First-principles data

Q: What does r2SCAN give for Mg on Hf's site next to W on Hf's site in HfZrO4 in Pc (an ordered alloy) (remark: some electrons of Mg_Hf–W_Hf(-5) may be the host's own; Mg_Hf–W_Hf(-5) may not be converged)?
A: The metastable transition level above valence band (-4/-5) is 4.37 eV.

Q: What does r2SCAN give for lutetium yttrium oxide (LuY<sub>15</sub>O<sub>24</sub>) in C2, No. 5 (remark: without LO-TO splitting)?
A: The highest zone-center phonon frequency is 594 cm⁻¹.

Task: estimate the HSE06 with spin–orbit coupling result for CB electrons in ordered Ga<sub>0.875</sub>Al<sub>0.125</sub>As in F-43m, No. 216.
Answer: Seebeck coefficient at 300 K (doping 1e+18 per cm³) -173 μV/K, Seebeck coefficient at 300 K (doping 1e+19 per cm³) -56 μV/K and Seebeck coefficient at 300 K (doping 1e+20 per cm³) -66 μV/K

Task: estimate the PET-OMat-S (machine-learned potential) result for the (010) surface of BiInO3 in Pna21 (8.4 Å film).
Answer: surface energy 0.78 J/m²

Q: What does HSE06+D3 give for AuC<sub>2</sub>N<sub>3</sub> in Cmcm, No. 63 (biaxially strained by +2.4% in the (001) plane)?
A: The calculated band gap is 3.80 eV.

Task: estimate the r2SCAN result for Nb<sub>6</sub>MoRh intermetallic in I4/mmm, No. 139.
Answer: field gradient Vzz (Mo) -11.7 ×10²¹ V/m², field gradient's asymmetry (Mo) 0.00, quadrupole coupling size (Mo) 6.23 MHz, highest NQR line (Mo) 1.87 MHz, field gradient Vzz (Rh) 1.64 ×10²¹ V/m² and field gradient's asymmetry (Rh) 0.00

Q: What does r2SCAN give for ZrTiPt2Si4 in C2/m (2 + 2 superlattice)?
A: The density of states within about 0.4 eV of the Fermi level is 0.275 states/eV per atom.

Task: estimate the r2SCAN+rVV10 result for LaGeSe3 in P21/c.
Answer: formation energy -1.34 eV per atom

Task: estimate the r2SCAN with spin–orbit coupling result for holes in Ba3Ta2O8 in R-3m (remark: The holes are so heavy that they may hop rather than move in bands, which the calculation assumes).
Answer: Seebeck coefficient at 900 K (doping 1e+18 per cm³) 869 μV/K, Seebeck coefficient at 900 K (doping 1e+19 per cm³) 671 μV/K, Seebeck coefficient at 900 K (doping 1e+20 per cm³) 473 μV/K and Seebeck coefficient at 900 K (doping 1e+21 per cm³) 274 μV/K

Task: estimate the r2SCAN+rVV10 result for the (100) surface plane of In<sub>2</sub>Ba<sub>4</sub>Te<sub>2</sub>S<sub>5</sub> in P4/mbm, No. 127 (outermost layer Ba (out of BaS<sub>2</sub>), subsurface Te, 2 S (out of BaS<sub>2</sub>) and Ba<sub>2</sub>In<sub>2</sub>S).
Answer: surface energy 0.64 J/m²

Task: estimate the PBEsol result for ordered Mg<sub>0.25</sub>Zn<sub>0.75</sub>O in Pmc2<sub>1</sub>, No. 26 ([010], [001] shear strain component = +1.5%).
Answer: hole mass (harmonic mean over directions) 0.738 m_e, energy relative to the unstrained cell 0.319 meV/atom and shear stress 0.575 GPa

Q: What does r2SCAN with HSE06 band edges give for a N<sub>O</sub> center in ordered LiTa<sub>0.75</sub>Nb<sub>0.25</sub>O<sub>3</sub> in R3, No. 146 (crystallographic site 9b, atomic coordinates (0.05, 0.34, 0.61))?
A: The zero phonon line (electron capture at charge 0) is 3.23 eV, the relaxation energy (electron capture at charge 0) is 1.30 eV, the mean phonon energy (electron capture at charge 0) is 63 meV, the lower bound on the Huang Rhys factor (electron capture at charge 0) is 20.4, the classical barrier to nonradiative capture (electron capture at charge 0) is 0.72 eV and the emission peak if radiative (electron capture at charge 0) is 1.93 eV.

Task: estimate the r2SCAN result for YScIrCu intermetallic in F-43m, No. 216.
Answer: reflectance (450 nm) 37 %, reflectance (550 nm) 46 %, reflectance (633 nm) 45 % and reflectance (650 nm) 46 %

Q: What does r2SCAN give for VCu4ZnAl2 in P4/mmm?
A: The field gradient Vzz (V) is -0.40 ×10²¹ V/m², the field gradient's asymmetry (V) is 0.28, the quadrupole coupling size (V) is 0.502 MHz, the highest NQR line (V) is 0.107 MHz, the field gradient Vzz (Cu) is -1.96 ×10²¹ V/m² and the field gradient's asymmetry (Cu) is 0.10.

Q: What does r2SCAN+U give for La2NiRuO6 in P21/c?
A: The net magnetic moment is 0.00 μB per atom.

Task: estimate the r2SCAN+rVV10 result for yttrium bismuth oxide (Y<sub>2</sub>BiO<sub>2</sub>) in I4/mmm, No. 139.
Answer: shear modulus 38 GPa and Young's modulus 99 GPa